vdW-DF-C09 gives LaTaO4 (P2/c) a unit cell volume of 163.6 Å³ and a number of atoms in the cell of 12.

PET-OMAD-S (machine-learned potential) predicts that Sc3InGa2N6 (C2/c, No. 15) has a volume of the unit cell of 520.7 Å³ and a number of formula units Z of 4.

PET-OMAD-S (machine-learned potential) gives Ge2SnS2Te (Cm, No. 8) a volume of the unit cell of 276.4 Å³ and a number of atoms in the cell of 12.

CHGNet 0.3.0+D3(BJ) (machine-learned potential) gives SrHfNb2O8 (C2/m) (remark: doubtful: it relaxed to a cell whose proportions differ from the given one's by over 8%) a unit-cell volume (Z = 2) of 390.3 Å³.

vdW-DF-cx gives A15 Ta3Au a unit cell volume of 139.5 Å³ and a number of atoms in the cell of 8.

rev-vdW-DF2 gives WMoTe4 (Pmn21) a unit cell volume of 310.7 Å³, a number of atoms in the cell of 12 and a volume per atom of 25.89 Å³.

SevenNet-0+D3(BJ) (machine-learned potential) gives SnGeO4 (Pmmm, No. 47) a cell volume V (12 atoms) of 132.8 Å³.

GGA-PBEsol predicts that ZrGeSi4N8 (C2/m, No. 12) has a volume of the conventional unit cell of 266.1 Å³, a number of atoms in the cell of 28 and a volume per atom of 9.502 Å³.

PET-OMAD-S (machine-learned potential) predicts that Au3Mg (Pm-3m, No. 221) has a unit-cell volume (4 atoms) of 67.16 Å³ and a volume per atom of 16.79 Å³.

GGA-PBEsol predicts that InAlN2 (P3m1, No. 156) has a unit cell volume of 51.62 Å³ and a number of formula units Z of 1.

r2SCAN+rVV10 gives Rb4IBr3 (Cmmm) a unit cell volume (16 atoms) of 676.2 Å³.

r²SCAN predicts that Mg8ZnN6 (P63/mcm) has a volume of the conventional unit cell (30 atoms) of 372.0 Å³.

vdW-DF2 gives Na2CaSbH (P4/mmm, No. 123) a volume of the unit cell (Z = 1) of 113.1 Å³ and a volume per atom of 22.62 Å³.

r²SCAN gives K3Hg11 (Immm, No. 71) a volume of the unit cell (28 atoms) of 824.9 Å³.

HSEsol gives Rb3KH4 (Cmmm, No. 65) a unit-cell volume of 400.6 Å³, a number of formula units Z of 2 and a volume per atom of 25.04 Å³.

GGA-PBEsol predicts that Ti4Cu3 (P6/mmm, No. 191) has a cell volume (7 atoms) of 98.47 Å³.

r2SCAN+rVV10 predicts that La4NiSn8 (Pmm2, No. 25) has a cell volume V of 359.7 Å³, a number of atoms in the cell of 13 and a volume per atom of 27.67 Å³.

PET-OMAD-S+D3(BJ) (machine-learned potential) predicts that K3BiAs6Se12 (P-3) has a cell volume of 558.1 Å³ and a number of atoms in the cell of 22.

rSCAN gives bcc lithium a unit cell volume (2 atoms) of 42.55 Å³.

RPBE gives La2CdSi (Amm2, No. 38) a cell volume V (Z = 2) of 239.7 Å³ and a volume per atom of 29.97 Å³.

r²SCAN gives SiSn (P4122, No. 91) a cell volume (8 atoms) of 215.6 Å³.

GGA-PBEsol gives PdPtTe2 (Pmmm, No. 47) a unit cell volume of 105.2 Å³, a number of formula units Z of 1 and a volume per atom of 26.31 Å³.

r2SCAN+U gives BaFeGaO4 (P63, No. 173) a cell volume (14 atoms) of 227.4 Å³ and a volume per atom of 16.24 Å³.

HSE12s predicts that Nb2Mo2WAl (Cm, No. 8) has a volume of the conventional unit cell (12 atoms) of 194.8 Å³.